First-principles data

* Fe₄Co₄SiGe₃ [Cm, No. 8]: PBEsol magnetic moment per atom 0.83 μB/atom